PBEsol predicts that Li₂IrIn (F4̄3m, no. 216) has a magnetic moment of 0.00 μB per formula unit. SCAN+rVV10 predicts that Sr₃HfFe₂O₉ (P3̄m1, no. 164) has a magnetic moment of 8.00 μB per formula unit. r²SCAN+rVV10 predicts that rocksalt CaS (Fm3̄m, no. 225) has a magnetic moment of 0.00 μB per formula unit. HSE06 gives Cu₂ZnGa₂Se₅ (C2, no. 5) a magnetic moment of 0.00 μB per formula unit. r²SCAN gives InSbSe (Pm, no. 6) a magnetic moment of 0.00 μB per formula unit. r²SCAN predicts that Sr3Ga3Ge2TaO14 (P321) has a magnetic moment of 0.00 μB per formula unit. r²SCAN predicts that AgSbVO₄ (P4₃22, no. 95) has a magnetic moment of 0.00 μB per formula unit. r²SCAN+rVV10 predicts that PaOF3 (R3m) has a magnetic moment of 0.00 μB per formula unit. r²SCAN+U gives CaBiCrO₅ (Pbca, no. 61) (remark: the magnetic order is undecided) a magnetic moment of 1.00 μB per formula unit. r²SCAN+rVV10 gives Ca₂InSb₁₃ (Fm3̄m, no. 225) a magnetic moment of 0.00 μB per formula unit. r²SCAN gives Ba₂Ge (Pnma, no. 62) a magnetic moment of 0.00 μB per formula unit. r²SCAN+rVV10 gives Cs₂AsCl₅ (I4mm, no. 107) a magnetic moment of 0.00 μB per formula unit. r²SCAN+rVV10 predicts that K2Pb(OH)6 (R-3) has a magnetic moment of 0.00 μB per formula unit. HSE06 predicts that Mn2FeGa (P4/mmm) (remark: doubtful: it relaxed to a cell whose proportions differ from the given one's by over 8%; other calculations of this phase find no net moment) has a magnetic moment of 10.98 μB per formula unit. HSEsol predicts that CeCuOTe (P4/nmm, no. 129) (remark: another spin order may be lower) has a magnetic moment of 1.0 μB per formula unit. HSEsol gives Ir₃CoSi₂ (Pmc2₁, no. 26) (remark: other calculations of this phase find no net moment) a magnetic moment of 1.01 μB per formula unit.